At the r2SCAN level, Hf2(CN2)N2 (P-3m1) shows a specific heat at 300 K of 0.284 J/(g K).